Simulation summary

At the r²SCAN+D3(BJ) level, mercury(II) bromide (space group P42/nmc) shows a conventional cell volume (6 atoms) of 198.3 Å³.

At the PET-OMAD-S (machine-learned potential) level, C2NbSn (space group P-3m1) shows a conventional cell volume (Z = 2) of 115.2 Å³.

At the PBEsol level, caesium silver indium chloride double perovskite (space group Fm-3m) shows a conventional cell volume (40 atoms) of 1119 Å³.

At the r²SCAN0 level, Ba2ErO6Sb (space group Fm-3m) shows a conventional cell volume (40 atoms) of 580.8 Å³.